Q: What does DFT-LDA give for TiMoRu2 [P4/mmm] (+0.8% biaxial strain in the (100) plane)?
A: The mean Fermi velocity is 4.187 10⁵ m/s.

Task: estimate the PBEsol + spin-orbit coupling result for Sr2PdAu3Al4 intermetallic [P-4m2].
Answer: plasma energy 4.4 eV, root mean square Fermi speed 0.55 ×10⁶ m/s, states of both spins at Fermi level 0.51 per eV per atom, electron phonon coupling lambda 0.50, transport electron phonon coupling 0.53 and phonon energy below which half of the transport coupling lies 8.6 meV

Q: What does r2SCAN+rVV10 give for the perovskite NdScO3(101)/tetragonal BaTe3(001) interface?
A: The work of separation is 0.82 J/m², the shortest distance across is 2.41 Å and the interface dipole is -1.52 eV.

Q: What does r²SCAN give for a (11-20) slab of Mo2C (molybdenum carbide) [R-3m] (film 8.9 angstroms in thickness)?
A: The density of states within about 0.2 eV of the Fermi level is 0.753 states/eV per atom.

Task: estimate the r²SCAN result for TiRh4Ir intermetallic [Cmmm].
Answer: field gradient Vzz (Ti) 0.62 ×10²¹ V/m², field gradient's asymmetry (Ti) 0.34, quadrupole coupling size (Ti) 3.69 MHz and highest NQR line (Ti) 0.781 MHz

Task: estimate the r²SCAN result for RuRh2Ga3 intermetallic [P-3m1].
Answer: mean Bader charge (Ru) -0.59 e, mean Bader charge (Rh) -0.68 e and mean Bader charge (Ga) 0.65 e

Task: estimate the HSE result for lanthanum incorporated on the zirconium sublattice next to silicon incorporated on the hafnium sublattice in HfZrO4 (hafnium zirconium oxide) [Pc] (atomically ordered alloy) (remark: the host may rearrange around La_Zr–Si_Hf(+2); another spin is within 0.1 eV).
Answer: net spin moment (charge +2) 3 μB

Q: What does r²SCAN give for Zr2Se2S [C2/m]?
A: The absorption of a small sphere in water (400 to 700 nm) is 21 μm²/μm³ and the absorption of a small sphere in water (700 to 1350 nm) is 14 μm²/μm³.